Simulation summary

formula & symmetry & theory & remark & result \\
\hline
monoclinic potassium triborate (KB3O5) & P21/c & r2SCAN+rVV10 & - & cell volume V (Z = 4) 389.2 Å³; volume per atom 10.81 Å³ \\
orthorhombic ordered In0.125Ga0.125Al0.75P0.5As0.5 & Imm2 & r2SCAN & - & cell volume V (32 atoms) 711.5 Å³ \\
c-boron nitride & - & r2SCAN+rVV10 & - & cell volume V (Z = 4) 46.96 Å³ \\
cubic GaMo4Te8 & F-43m & r2SCAN+rVV10 & - & cell volume V 1305 Å³; number of formula units Z 4; volume per atom 25.09 Å³ \\
B2 ScAg & Pm-3m & LDA & - & cell volume V 36.99 Å³; number of formula units Z 1 \\
trigonal K2PbSnBi2 & P3m1 & r2SCAN & - & cell volume V (Z = 1) 236.4 Å³ \\
tetragonal CrHg3 & I4/mmm & PBEsol & not the ground state & cell volume V 161.2 Å³; number of formula units Z 2 \\
alpha-NaOH & Cmcm & r2SCAN+rVV10 & - & cell volume V (12 atoms) 122.5 Å³ \\
tetragonal Ba3MgAg2 & P4/mmm & r2SCAN & - & cell volume V 219.0 Å³; number of formula units Z 1 \\
cubic TiVMnFe & F-43m & r2SCAN & - & cell volume V 213.1 Å³; number of formula units Z 4 \\
trigonal ordered ScIn0.5Ga0.5O3 & P-3m1 & MACE-MPA-0+D3(BJ) (machine-learned potential) & - & cell volume V (10 atoms) 123.6 Å³ \\
monoclinic CuGeSiAs3 & Cm & HSE06 & - & cell volume V 256.4 Å³; number of atoms in the cell 12 \\